* CaNi2In3 (space group Cmcm): r²SCAN imaginary dielectric function ε<sub>2</sub> (interband only) at 0.5 eV 62, imaginary dielectric function ε<sub>2</sub> (interband only) at 0.75 eV 41, imaginary dielectric function ε<sub>2</sub> (interband only) at 1 eV 24, imaginary dielectric function ε<sub>2</sub> (interband only) at 1.25 eV 21, imaginary dielectric function ε<sub>2</sub> (interband only) at 1.5 eV 22, imaginary dielectric function ε<sub>2</sub> (interband only) at 2 eV 17
* SnGa<sub>5</sub>Mg<sub>7</sub> (space group Imm2, #44): r²SCAN imaginary dielectric function ε<sub>2</sub> (interband only) at 3 eV 7.8, imaginary dielectric function ε<sub>2</sub> (interband only) at 5 eV 1.8
* IrNiFe<sub>2</sub> (space group I4/mmm, #139): r²SCAN imaginary dielectric function ε<sub>2</sub> (interband only) at 3 eV 21, imaginary dielectric function ε<sub>2</sub> (interband only) at 5 eV 6.7
* Pt<sub>7</sub>Mg<sub>4</sub>Ge<sub>6</sub> (space group Im-3m, #229): r²SCAN imaginary dielectric function ε<sub>2</sub> (interband only) at 0.5 eV 48, imaginary dielectric function ε<sub>2</sub> (interband only) at 0.75 eV 35, imaginary dielectric function ε<sub>2</sub> (interband only) at 1 eV 33, imaginary dielectric function ε<sub>2</sub> (interband only) at 1.25 eV 29, imaginary dielectric function ε<sub>2</sub> (interband only) at 1.5 eV 27, imaginary dielectric function ε<sub>2</sub> (interband only) at 2 eV 24
* Ga<sub>2</sub>InPd (space group Cmcm, #63): r²SCAN imaginary dielectric function ε<sub>2</sub> (interband only) at 3 eV 12, imaginary dielectric function ε<sub>2</sub> (interband only) at 5 eV 6.2
* W<sub>7</sub>Ta (space group Im-3m, #229): r²SCAN imaginary dielectric function ε<sub>2</sub> (interband only) at 0.5 eV 29, imaginary dielectric function ε<sub>2</sub> (interband only) at 0.75 eV 23, imaginary dielectric function ε<sub>2</sub> (interband only) at 1 eV 24, imaginary dielectric function ε<sub>2</sub> (interband only) at 1.25 eV 30, imaginary dielectric function ε<sub>2</sub> (interband only) at 1.5 eV 31, imaginary dielectric function ε<sub>2</sub> (interband only) at 2 eV 24
* Sn<sub>2</sub>MgSr (space group Pnma, #62): r²SCAN imaginary dielectric function ε<sub>2</sub> (interband only) at 3 eV 18, imaginary dielectric function ε<sub>2</sub> (interband only) at 5 eV 4.6
* Zr<sub>2</sub>Se (space group P6<sub>3</sub>/mmc, #194): r²SCAN imaginary dielectric function ε<sub>2</sub> (interband only) at 0.5 eV 10, imaginary dielectric function ε<sub>2</sub> (interband only) at 0.75 eV 11, imaginary dielectric function ε<sub>2</sub> (interband only) at 1 eV 19, imaginary dielectric function ε<sub>2</sub> (interband only) at 1.25 eV 19, imaginary dielectric function ε<sub>2</sub> (interband only) at 1.5 eV 19, imaginary dielectric function ε<sub>2</sub> (interband only) at 2 eV 21
* Ga<sub>4</sub>PtRuSc<sub>2</sub> (space group Amm2, #38): r²SCAN imaginary dielectric function ε<sub>2</sub> (interband only) at 0.5 eV 89, imaginary dielectric function ε<sub>2</sub> (interband only) at 0.75 eV 37, imaginary dielectric function ε<sub>2</sub> (interband only) at 1 eV 28, imaginary dielectric function ε<sub>2</sub> (interband only) at 1.25 eV 23, imaginary dielectric function ε<sub>2</sub> (interband only) at 1.5 eV 20, imaginary dielectric function ε<sub>2</sub> (interband only) at 2 eV 16
* La2RuAgC (space group P4/mmm): r²SCAN imaginary dielectric function ε<sub>2</sub> (interband only) at 0.5 eV 16, imaginary dielectric function ε<sub>2</sub> (interband only) at 0.75 eV 14, imaginary dielectric function ε<sub>2</sub> (interband only) at 1 eV 23, imaginary dielectric function ε<sub>2</sub> (interband only) at 1.25 eV 26, imaginary dielectric function ε<sub>2</sub> (interband only) at 1.5 eV 22, imaginary dielectric function ε<sub>2</sub> (interband only) at 2 eV 18
* Al<sub>20</sub>V<sub>2</sub>Lu (space group Fd-3m, #227): r²SCAN imaginary dielectric function ε<sub>2</sub> (interband only) at 0.5 eV 151, imaginary dielectric function ε<sub>2</sub> (interband only) at 0.75 eV 124, imaginary dielectric function ε<sub>2</sub> (interband only) at 1 eV 96, imaginary dielectric function ε<sub>2</sub> (interband only) at 1.25 eV 62, imaginary dielectric function ε<sub>2</sub> (interband only) at 1.5 eV 46, imaginary dielectric function ε<sub>2</sub> (interband only) at 2 eV 30
* In<sub>3</sub>PtSc<sub>3</sub>Ge<sub>2</sub> (space group P-62m, #189): r²SCAN imaginary dielectric function ε<sub>2</sub> (interband only) at 0.5 eV 19, imaginary dielectric function ε<sub>2</sub> (interband only) at 0.75 eV 14, imaginary dielectric function ε<sub>2</sub> (interband only) at 1 eV 16, imaginary dielectric function ε<sub>2</sub> (interband only) at 1.25 eV 20, imaginary dielectric function ε<sub>2</sub> (interband only) at 1.5 eV 23, imaginary dielectric function ε<sub>2</sub> (interband only) at 2 eV 24
* YSrSb (space group I4/mmm, #139): r2SCAN+rVV10 imaginary dielectric function ε<sub>2</sub> (interband only) at 0.5 eV 11, imaginary dielectric function ε<sub>2</sub> (interband only) at 0.75 eV 9.0, imaginary dielectric function ε<sub>2</sub> (interband only) at 1 eV 8.0, imaginary dielectric function ε<sub>2</sub> (interband only) at 1.25 eV 6.7, imaginary dielectric function ε<sub>2</sub> (interband only) at 1.5 eV 5.1, imaginary dielectric function ε<sub>2</sub> (interband only) at 2 eV 3.5
* Y3In3TiSe8 (space group R-3m): r2SCAN+rVV10 imaginary dielectric function ε<sub>2</sub> (interband only) at 3 eV 6.2, imaginary dielectric function ε<sub>2</sub> (interband only) at 5 eV 12
* SnPt<sub>3</sub> (space group P6<sub>3</sub>/mmc, #194): r²SCAN imaginary dielectric function ε<sub>2</sub> (interband only) at 3 eV 14, imaginary dielectric function ε<sub>2</sub> (interband only) at 5 eV 7.4
* Au<sub>3</sub>PtPd<sub>4</sub> (space group I4/mmm, #139): r²SCAN imaginary dielectric function ε<sub>2</sub> (interband only) at 0.5 eV 72, imaginary dielectric function ε<sub>2</sub> (interband only) at 0.75 eV 53, imaginary dielectric function ε<sub>2</sub> (interband only) at 1 eV 39, imaginary dielectric function ε<sub>2</sub> (interband only) at 1.25 eV 31, imaginary dielectric function ε<sub>2</sub> (interband only) at 1.5 eV 25, imaginary dielectric function ε<sub>2</sub> (interband only) at 2 eV 17